DFT results

## orthorhombic Ca₄(CN₂)N₂ (space group Pnma)
HSE06 results
cell volume: 561.6 Å³
number of atoms in the cell: 36

## orthorhombic Ta₂TiCN₂ (space group Amm2)
PET-MAD-S 1.6 (machine-learned potential) results
cell volume (Z = 2): 136.8 Å³